AuCoH6Na2 (P-3m1, #164) / DFT (r2SCAN) / 3d-projected electron count per Co site in the occupied bands: 8.0 / Co 3d-band center vs. VBM (occupied states): -1.38 eV / 5d-projected electron count per Au site in the occupied bands: 9.7 / Au 5d-band center vs. VBM (occupied states): -3.33 eV / 1s-projected electron count per H site in the occupied bands: 1.3 / H 1s-band center vs. VBM (occupied states): -3.93 eV
C2CuTi4Zn (P-6m2, #187) / DFT (r2SCAN) / 3d-projected electron count per Ti site in the occupied bands: 2.9 / barycentre of the filled part of the Ti 3d band referenced to the Fermi energy: -2.18 eV / 3d-projected electron count per Cu site in the occupied bands: 9.7 / barycentre of the filled part of the Cu 3d band referenced to the Fermi energy: -3.10 eV / 3d-projected electron count per Zn site in the occupied bands: 9.9 / barycentre of the filled part of the Zn 3d band referenced to the Fermi energy: -6.83 eV
CaNi3P2 (C2/m, #12) / DFT (r2SCAN) / 3d-projected electron count per Ni site in the occupied bands: 8.9 / barycentre of the filled part of the Ni 3d band referenced to the Fermi energy: -2.34 eV / 3p-projected electron count per P site in the occupied bands: 4.0 / barycentre of the filled part of the P 3p band referenced to the Fermi energy: -4.88 eV
AgAu3 (I4/mmm) / DFT (r2SCAN) / 4d-projected electron count per Ag site in the occupied bands: 9.9 / barycentre of the filled part of the Ag 4d band referenced to the Fermi energy: -4.58 eV / 5d-projected electron count per Au site in the occupied bands: 9.8 / barycentre of the filled part of the Au 5d band referenced to the Fermi energy: -4.29 eV
FO3RbU (P21/m, #11) / DFT (r2SCAN) / 2p-projected electron count per O site in the occupied bands: 4.5 / O 2p-band center vs. VBM (occupied states): -2.20 eV / 2p-projected electron count per F site in the occupied bands: 5.5 / F 2p-band center vs. VBM (occupied states): -3.28 eV
Ca4GaSn3 (Pmm2) / DFT (r2SCAN) / 4s-projected electron count per Ga site in the occupied bands: 1.5 / barycentre of the filled part of the Ga 4s band referenced to the Fermi energy: -5.86 eV / 4p-projected electron count per Ga site in the occupied bands: 2.9 / barycentre of the filled part of the Ga 4p band referenced to the Fermi energy: -1.69 eV / 5s-projected electron count per Sn site in the occupied bands: 1.6 / barycentre of the filled part of the Sn 5s band referenced to the Fermi energy: -7.44 eV
InLa4Pd (C2/c, #15) / DFT (r2SCAN) / 5s-projected electron count per In site in the occupied bands: 1.2 / barycentre of the filled part of the In 5s band referenced to the Fermi energy: -5.35 eV / 5p-projected electron count per In site in the occupied bands: 2.1 / barycentre of the filled part of the In 5p band referenced to the Fermi energy: -1.26 eV
I8Mn3Na (R-3m, #166) / r²SCAN+U+rVV10 / 3d-projected electron count per Mn site in the occupied bands: 5.3 / barycentre of the filled part of the Mn 3d band referenced to the Fermi energy: -4.03 eV / 5p-projected electron count per I site in the occupied bands: 5.5 / barycentre of the filled part of the I 5p band referenced to the Fermi energy: -1.85 eV
Mo2Ni3O11Se (P-1, #2) / r²SCAN+U / 3d-projected electron count per Ni site in the occupied bands: 8.2 / Ni 3d-band center vs. VBM (occupied states): -2.78 eV / 4d-projected electron count per Mo site in the occupied bands: 3.3 / Mo 4d-band center vs. VBM (occupied states): -4.89 eV / 4p-projected electron count per Se site in the occupied bands: 2.1 / Se 4p-band center vs. VBM (occupied states): -4.89 eV